{"compound": "CaLaFeTaO6", "space_group": "Pc", "method": "r2SCAN+U", "CB effective mass m_e* at 20° from the a* direction [mₑ]": 4.3, "effective electron mass in the b direction [mₑ]": 6.4, "effective mass of electrons in the [10−1] direction [mₑ]": 27}
{"compound": "Nb4FeCo", "space_group": "I422", "method": "DFT-r2SCAN", "shear modulus of elasticity [GPa]": 53.1, "Young's modulus E [GPa]": 145, "Poisson's ratio σ": 0.37, "crystallographic density D_x [g/cm^3]": 8.55, "bulk modulus [GPa]": 180, "universal elastic anisotropy index": 0.17}
{"compound": "orthorhombic ReRb3O4", "space_group": "Imm2, #44", "method": "DFT-PBEsol", "formation energy [eV per atom]": -1.62}
{"compound": "monoclinic UCr2Se6", "space_group": "C2/m, #12", "method": "r2SCAN+rVV10", "net magnetization [μ_B/atom]": 0.68}
{"compound": "Zr(10-11)/Nb5Ge3(110) interface, fit 2", "method": "r2SCAN+rVV10", "ideal work of separation (W_sep) [J/m^2]": 3.77, "d_min (film–substrate) [Å]": 2.66, "contact potential difference Φ(Zr) − Φ(Nb5Ge3) [eV]": -0.643}
{"compound": "orthorhombic LaScO3", "space_group": "Pnma", "system": "Mg on Sc's site", "method": "r2SCAN with HSE06 band edges", "300 K emission peak width (FWHM) for capture of a CBM electron by the 0 charge state [eV]": 0.62}
{"compound": "Hf3GeO8", "space_group": "I-42m", "system": "O 1s core level", "method": "DFT-HSE06", "binding energy relative to the valence band maximum [eV]": 526.80}
{"compound": "tetragonal AlPtW", "space_group": "P4/nmm, #129", "method": "DFT (LDA)", "mean density of states in a window of roughly ±0.2 eV centred on E_F [states/eV per atom]": 0.414}
{"compound": "trigonal CdMgSrBr6", "space_group": "P-31c, #163", "method": "r2SCAN+rVV10", "volume [Å³/atom]": 30.6}
{"compound": "monoclinic C4O2Se4", "space_group": "P2_1/c, #14", "system": "P = 6 GPa", "method": "HSE06+D3", "crystallographic density D_x [g/cm^3]": 4.326, "mean nearest-neighbour distance [Å]": 1.494, "min. O–1NN distance [Å]": 1.206, "maximum first-shell O–neighbour separation r_max [Å]": 1.206, "change in cell volume [%]": -25.61}
{"compound": "orthorhombic Sc4YO", "space_group": "Cmcm, #63", "method": "linear response in r2SCAN", "electron-phonon mass enhancement parameter λ": 0.45}
{"compound": "cubic Pb2HfCaO6", "space_group": "F-43m, #216", "method": "DFT-PBEsol", "remark": "doubtful", "directionally averaged hole effective mass (harmonic mean) [mₑ]": 1.446}